lithium thallium chromium fluoride Li2TlCrF8 (Cmmm) / r²SCAN with spin–orbit coupling / orbital moments (spins along b, Cr): -0.027 μB / orbital moments (spins along a, Cr): -0.030 μB
zirconium cobalt nitride Zr3CoN (Cmcm) / r²SCAN with spin–orbit coupling / orbital moments (spins along a, Co): 0.049 μB / orbital moments (spins along b, Co): 0.052 μB
lithium vanadium molybdenum fluoride LiVMoF6 (P-31c) / r²SCAN with spin–orbit coupling / orbital moments (spins along c, V): -0.025 μB / orbital moments (spins along c, Mo): -0.071 μB / orbital moments (spins along [1 −1 0], V): -0.024 μB / orbital moments (spins along [1 −1 0], Mo): -0.070 μB
iron cobalt gallium germanide FeCoGaGe (F-43m) / r²SCAN with spin–orbit coupling / orbital moments (spins along c, Co): 0.023 μB / orbital moments (spins along a, Co): 0.031 μB
Zr2FeCu intermetallic (Fm-3m) / r²SCAN with spin–orbit coupling / orbital moments (spins along a, Zr): -0.012 μB / orbital moments (spins along a, Fe): 0.027 μB / orbital moments (spins along a, Cu): 0.005 μB
manganese vanadium sulfide MnVS4 (P2/m) / r²SCAN with spin–orbit coupling / orbital moments (spins along b, V): -0.021 μB
copper cadmium titanium oxide Cu3CdTi4O12 (Im-3) / r²SCAN with spin–orbit coupling / orbital moments (spins along a, Cu): 0.043 μB
MgMnRh4Ga2 (P4/mmm) / r²SCAN with spin–orbit coupling / orbital moments (spins along b, Rh): -0.010 μB / orbital moments (spins along c, Rh): -0.004 μB
VFeCo intermetallic (I4mm) / r²SCAN with spin–orbit coupling / orbital moments (spins along c, V): -0.017 μB / orbital moments (spins along c, Co): 0.058 μB / orbital moments (spins along a, V): -0.023 μB / orbital moments (spins along a, Co): 0.059 μB
rubidium copper bromide Rb3Cu2Br7 (Ccce) / r²SCAN with spin–orbit coupling / orbital moments (spins along b, Cu): 0.012 μB / orbital moments (spins along a, Cu): 0.020 μB
VFeCoRu (Pmmm) / r²SCAN with spin–orbit coupling / orbital moments (spins along b, Co): 0.054 μB / orbital moments (spins along a, Co): 0.058 μB
Ti2NbPd9 intermetallic (P4/mmm) / r²SCAN with spin–orbit coupling / orbital moments (spins along c, Nb): -0.030 μB / orbital moments (spins along a, Nb): -0.025 μB